{"formula": "Fe3 Si1 Ti2", "sg": "P6₃/mmc, no. 194", "xc": "DFT (r2SCAN)", "cell volume [Å³]": 154.8, "number of atoms in the cell": 12}
{"formula": "NbW5Mo2", "sg": "I4/mmm", "xc": "DFT-PBEsol", "cell volume (Z = 2) [Å³]": 252.4}
{"formula": "Al3 Ga2 In1 N6", "sg": "P3m1, no. 156", "xc": "DFT-PBEsol", "cell volume (Z = 1) [Å³]": 138.7}
{"formula": "Al1 B1 Ga4 N6", "sg": "P3m1, no. 156", "xc": "hybrid DFT (HSE06)", "cell volume (Z = 1) [Å³]": 123.5, "volume per atom [Å³]": 10.29}
{"formula": "Nb1 Si1 Ti1", "sg": "P6̄2m, no. 189", "xc": "BLYP", "cell volume [Å³]": 149.6, "number of formula units Z": 3}
{"formula": "Ag1 Ca1 Sn1 Y1", "sg": "F4̄3m, no. 216", "xc": "DFT (r2SCAN)", "cell volume (16 atoms) [Å³]": 410.9}
{"formula": "As1 Se1 Ta1", "sg": "Immm, no. 71", "xc": "DFT-PBEsol", "cell volume (12 atoms) [Å³]": 220.7}
{"formula": "Ca2YS3", "sg": "P-3m1", "xc": "MACE-MPA-0 (machine-learned potential)", "cell volume [Å³]": 134.9, "number of formula units Z": 1}
{"formula": "Cu2SiO4", "sg": "I41/amd", "xc": "vdW-DF-cx", "remark": "doubtful", "cell volume (Z = 4) [Å³]": 285.4, "volume per atom [Å³]": 10.19}
{"formula": "Bi1 Mn1 O3", "sg": "R3m, no. 160", "xc": "DFT-PBE", "cell volume (hexagonal axes) [Å³]": 194.6, "number of formula units Z": 3, "volume per atom [Å³]": 12.98}
{"formula": "ScNiRh2B2", "sg": "Cccm", "xc": "PET-OMat-S (machine-learned potential)", "cell volume [Å³]": 289.3, "number of atoms in the cell": 24}
{"formula": "Au6 Ti1", "sg": "Pnma, no. 62", "xc": "DFT (r2SCAN)", "cell volume (28 atoms) [Å³]": 481.0}
{"formula": "Br1 Cl1 Zr1", "sg": "P4/nmm, no. 129", "xc": "PET-OMat-S (machine-learned potential)", "cell volume (Z = 2) [Å³]": 143.8}
{"formula": "Nb1 O6 Sn2 Ti1", "sg": "P4/mmm, no. 123", "xc": "DFT-PBEsol", "cell volume [Å³]": 124.8, "number of formula units Z": 1}
{"formula": "Al3 N1 P2", "sg": "I4̄m2, no. 119", "xc": "PET-OMat-S (machine-learned potential)", "cell volume (12 atoms) [Å³]": 201.3}
{"formula": "TiAuZn2", "sg": "F-43m", "xc": "vdW-DF", "cell volume [Å³]": 260.3, "number of atoms in the cell": 16, "volume per atom [Å³]": 16.27}